Simulation summary

AlO12Rb2U3 (space group R-3m) by DFT (r2SCAN) => E above hull 94 meV per atom, cohesive energy 6.05 eV/atom, N(EF) 0.48 per eV per atom, band-structure Sommerfeld coefficient γ_band 20.3 mJ/(mol K²), volumetric mass density 5.95 g/cm³, formation enthalpy with spin-orbit coupling -3.018 eV/atom
MgZn4Se5 (space group P3m1) by DFT (r2SCAN) => constant-volume heat capacity at 50 K 81 J/(mol K), constant-volume heat capacity at 100 K 162 J/(mol K), constant-volume heat capacity at 200 K 219 J/(mol K), constant-volume heat capacity at 298 K 235 J/(mol K), constant-volume heat capacity at 600 K 246 J/(mol K), constant-volume heat capacity at 1000 K 248 J/(mol K)
BPt (space group P-3m1) by DFT (r2SCAN) => E above hull 9 meV per atom, cohesive energy 6.14 eV/atom, N(EF) 0.08 per eV per atom, band-structure Sommerfeld coefficient γ_band 0.40 mJ/(mol K²), volumetric mass density 14.73 g/cm³, formation enthalpy with spin-orbit coupling -0.191 eV/atom; vs observed: BPt (hexagonal, P63/mmc): density 17.25 g/cm³ (theoretical density from lattice)
ordered Cu3Ga0.5Al0.5 (space group Pmm2) by DFT (r2SCAN) => E above hull 3 meV per atom, cohesive energy 3.87 eV/atom, N(EF) 0.31 per eV per atom, band-structure Sommerfeld coefficient γ_band 2.92 mJ/(mol K²), volumetric mass density 8.21 g/cm³
GaLaMo (space group Pmmn) by PET-OMat, harmonic, on a structure that the potential relaxed and DFT didn't => ω_upper/ω_lower of the lowest phonon gap (MLIP, 1 if none) 1, MLIP zero-point energy E_ZPE 23.3 meV per atom, MLIP vibrational entropy S_vib at 298 K 122.7 J/(mol K)
PtS8Sn2V (space group P2/m) by PBEsol+DMFT => coefficient of the T-linear term in the electronic heat capacity 26.50 mJ/(mol K²)
L10 CoPt, -1.5% biaxial strain in the (001) plane by PBEsol+DMFT => coefficient of the T-linear term in the electronic heat capacity 33.08 mJ/(mol K²)
AlCo2Fe2InTi2 (space group P-4m2) by DFT (r2SCAN) => E above hull 140 meV per atom, cohesive energy 4.52 eV/atom, N(EF) 0.38 per eV per atom, band-structure Sommerfeld coefficient γ_band 7.12 mJ/(mol K²), volumetric mass density 7.21 g/cm³
Ti3Si2 (space group P4/mbm) by DFT (r2SCAN) => 50 K vibrational entropy 2.5 J/(mol K), 100 K vibrational entropy 19.0 J/(mol K), 200 K vibrational entropy 66.0 J/(mol K), 298 K vibrational entropy 105.5 J/(mol K), 600 K vibrational entropy 186.0 J/(mol K), 1000 K vibrational entropy 248.0 J/(mol K)
GeOTi3 (space group Cmcm) by DFT (r2SCAN) => E above hull 6 meV per atom, cohesive energy 5.70 eV/atom, N(EF) 0.46 per eV per atom, band-structure Sommerfeld coefficient γ_band 5.45 mJ/(mol K²), volumetric mass density 5.79 g/cm³
Pd20Sb7 in which Zn and Bi respectively replace 2 of 20 Pd and 2 of 7 Sb atoms by DFT (r2SCAN) (remark: it fails the test of stability) => relative formation volume -13.96 %, enthalpy of formation from the elements -0.3961 eV/atom, energy above competing phases 0.0576 eV/atom
AsLiNiO4 (space group Pnma) by r²SCAN+U => constant-volume heat capacity at 50 K 14.0 J/(mol K), constant-volume heat capacity at 100 K 49.7 J/(mol K), constant-volume heat capacity at 200 K 100.8 J/(mol K), constant-volume heat capacity at 298 K 128.1 J/(mol K), constant-volume heat capacity at 600 K 158.9 J/(mol K), constant-volume heat capacity at 1000 K 168.7 J/(mol K)